crystal	symmetry	method	result
CuZr₄Ge	P4/mcc	r2SCAN meta-GGA	unit-cell volume 236.2 Å³; number of atoms in the cell 12
IrSe2	Pa-3	PET-MAD-S 1.6 (machine-learned potential)	unit-cell volume (12 atoms) 222.1 Å³
LaCuO2	P4/mmm	r2SCAN meta-GGA	conventional cell volume 53.64 Å³; number of formula units Z 1
zinc-blende CdS	F-43m	DFT (PBEsol)	unit cell volume 198.6 Å³; number of atoms in the cell 8
CaSe₂	I4/mmm	PBE+D3(BJ)	unit cell volume 151.0 Å³; number of formula units Z 2
Zn6Se2STe3	P31m	DFT-LDA	cell volume (12 atoms) 285.7 Å³; volume per atom 23.81 Å³
forsterite (magnesium orthosilicate)	Pnma	optB88-vdW	unit cell volume 294.3 Å³; number of formula units Z 4
Mn₂Rb₃Cl₇	I4/mmm	r2SCAN+U+rVV10	unit cell volume (Z = 2) 659.0 Å³
Pt₃AgCa₂	R3̄m	AM05	unit cell volume (hexagonal axes, 18 atoms) 338.6 Å³
La2Cu3Ge	Pmm2	DFT-LDA	cell volume (6 atoms) 122.4 Å³; volume per atom 20.40 Å³
ZrRuTe	F-43m	SCAN+rVV10	cell volume V (12 atoms) 244.0 Å³
Zn₂CdLi₃Sb₃	Imm2	r2SCAN+rVV10	unit cell volume 397.4 Å³; number of atoms in the cell 18
TiAgRbF₆	P312	SevenNet-l3i5+D3(BJ) (machine-learned potential)	volume of the conventional unit cell (Z = 1) 169.1 Å³
Ni₃PtS₆	R32	r2SCAN+rVV10	cell volume V (hexagonal axes) 921.8 Å³; number of atoms in the cell 60
Hg₄BeMgSe₆	P3m1	r2SCAN meta-GGA	unit-cell volume (12 atoms) 323.8 Å³
TaMoRe2	P2/m	DFT (PBE)	unit cell volume 63.48 Å³; number of formula units Z 1